Computed values

According to r2SCAN+rVV10, BiAs [R3, #146] has a cell volume (hexagonal axes) of 6298 Å³ and a number of formula units Z of 105.
At the DFT (PBEsol) level, Cu2RhPt [P4mm, #99] shows a unit cell volume (4 atoms) of 51.51 Å³.
According to DFT (PBEsol), Mn2AlGa [P4/mmm, #123] has a unit cell volume of 50.96 Å³ and a number of formula units Z of 1.
According to HSE06+D3, Tl2Te3 [Cc] has a unit cell volume of 653.0 Å³ and a number of formula units Z of 4.
According to DFT (r2SCAN), Sc2InN3 [P-3m1] has a volume of the conventional unit cell of 71.24 Å³ and a number of atoms in the cell of 6.
According to optPBE-vdW, Cs2RbKF4 [P2/m] has a unit-cell volume of 196.5 Å³ and a number of formula units Z of 1.
According to r2SCAN+rVV10, Y3BiO6 [Pca21] has a cell volume of 1230 Å³, a number of atoms in the cell of 80 and a volume per atom of 15.37 Å³.
According to PET-OMat-S (machine-learned potential), TaVO5 [P2_1/m, #11] has a cell volume V of 186.6 Å³, a number of atoms in the cell of 14 and a volume per atom of 13.33 Å³.
At the r2SCAN+rVV10 level, KTiTe2 [R-3m] shows a volume of the conventional unit cell (hexagonal axes, 12 atoms) of 356.5 Å³ and a volume per atom of 29.71 Å³.
At the r2SCAN+rVV10 level, Bi16O7SF32 [P1, #1] shows a conventional cell volume (56 atoms) of 789.0 Å³ and a volume per atom of 14.09 Å³.
At the TPSS level, Sn3N4 [I-43d] shows a cell volume of 414.5 Å³ and a number of atoms in the cell of 28.
According to r2SCAN+rVV10, Na2ZnH2Te [Pnma, #62] has a unit cell volume of 484.3 Å³, a number of formula units Z of 4 and a volume per atom of 20.18 Å³.
According to DFT (PBEsol), SrLaAgGe [F-43m] has a conventional cell volume (Z = 4) of 424.1 Å³.
At the DFT (r2SCAN) level, HfW2Fe9 [R-3m] shows a unit cell volume (hexagonal axes, Z = 3) of 472.3 Å³.
According to r2SCAN+U+rVV10, Cu2MoO5 [C2/m, #12] has a volume of the unit cell (32 atoms) of 417.6 Å³ and a volume per atom of 13.05 Å³.
At the PET-MAD-S 1.6 (machine-learned potential) level, MgGaTlSe2Te2 [C2] shows a unit cell volume of 430.4 Å³ and a number of atoms in the cell of 14.
According to EAM (force field), NiAgPt2 [P4/mmm, #123] has a volume of the conventional unit cell of 56.44 Å³, a number of formula units Z of 1 and a volume per atom of 14.11 Å³.
At the SevenNet-0 (machine-learned potential) level, GeSiO4 [I-4, #82] shows a unit cell volume of 192.7 Å³ and a number of atoms in the cell of 12.
According to DFT (PBEsol), NbW2CrN2 [P4mm, #99] has a unit cell volume (6 atoms) of 68.07 Å³ and a volume per atom of 11.34 Å³.
At the PET-OMat-S (machine-learned potential) level, LaAg2Si2 [Fmmm, #69] shows a unit-cell volume of 398.0 Å³, a number of formula units Z of 4 and a volume per atom of 19.90 Å³.
At the DFT-LDA level, Be2PI [P3m1, #156] shows a cell volume V (Z = 1) of 77.01 Å³ and a volume per atom of 19.25 Å³.
According to PET-MAD-S 1.6 (machine-learned potential), Zr3Ir2RhGa3 [P-62m] (remark: doubtful: it relaxed to a cell whose proportions differ from the given one's by over 8%) has a cell volume of 152.2 Å³ and a number of atoms in the cell of 9.
At the DFT-LDA level, 1T-HfSe2 shows a volume of the unit cell of 69.39 Å³ and a number of formula units Z of 1.
According to r2SCAN+D3(BJ), TaNSe [R-3m] has a volume of the unit cell (hexagonal axes) of 297.5 Å³ and a number of formula units Z of 6.